First-principles data

Crystal	Symmetry	System	Method	Result
AuRh3La2Sb4	P-4m2, tetragonal	-	r2SCAN	states at the Fermi level 0.39 per eV per atom
WInSrBaO6	C2/c, monoclinic	-	HSE06	theoretical band gap 1.63 eV
ordered In0.5Al0.5N	I-42d, tetragonal	N-on-In antisite defect	r2SCAN with HSE06 band edges	unpaired electrons (charge +1) 1; unpaired electrons (charge 0) 0.00; unpaired electrons (charge -1) 1
HgSr2PAs	Cmc21, orthorhombic	-	LC-ωPBE	theoretical smallest direct gap 5.174 eV
Ca2Ba3Si2N6	C2/c, monoclinic	-	r2SCAN	energy above hull 0.0 meV/atom; cohesive energy 4.95 eV/atom; density 4.69 g/cm³
Rb5Te3	I4/m, tetragonal	-	r2SCAN+rVV10	energy above hull 0.0 meV/atom; cohesive energy 2.63 eV/atom; density 4.03 g/cm³; formation energy with spin-orbit coupling -1.171 eV/atom
InMgBr2Cl	P4/mmm, tetragonal	+3% uniaxial strain along [110]	SevenNet-0 (machine-learned potential)	lowest optical phonon at the zone centre (negative if imaginary) -51.53 cm⁻¹
BaZnSb2	I4/mmm	-	PBEsol	formation energy -0.63 eV per atom
Ba6TeSe5	C2/m, monoclinic	-	r2SCAN+rVV10	bulk over shear modulus 1.73; longitudinal sound speed 3.71 km/s; transverse sound speed 2.12 km/s; mean sound speed 2.36 km/s; Debye temperature 210 K; minimum lattice thermal conductivity 0.40 W/(m K)
VTi2O6	Pnnm, orthorhombic	-	r2SCAN+U shifted to the HSE06 gap	onset of direct absorption at 1 per μm 3.05 eV; theoretical onset above band gap 0.27 eV; onset of direct absorption at 10 per μm 3.87 eV; direct absorption at 589 nm 0.00 per μm; efficiency of an ideal solar cell 0.5 μm thick by direct absorption 2.7 %
Al2MgGeAs4	I-42m, tetragonal	-	r2SCAN+rVV10	density 3.98 g/cm³; energy above competing phases 13 meV/atom; cohesive energy 3.67 eV/atom
ordered Bi2Te1.5Se1.5	Cm, monoclinic	-	HSE06+SOC	undoped Seebeck coefficient (300 K) -27 μV/K; undoped Seebeck coefficient (600 K) -22 μV/K; undoped Seebeck coefficient (900 K) -28 μV/K